First-principles data

When LiAlC [#216] (carriers: electrons) is calculated with PBEsol, with HSE06's band energies, the μn from full matrix elements, maximum over axes is 1100 cm²/(V s), the electron weighted mobility μw (mobility × DOS mass^(3/2)) is 500 cm²/(V s), the electron transport lifetime τtr is 170 fs, the abs(S) at ne = 10¹⁸ cm⁻³ (same model) is 380 μV K⁻¹, the acoustic phonon contribution to electron resistivity (to the nearest 5%) is 35 % and the electron density-of-states effective mass (HSE06) is 0.59 m_0.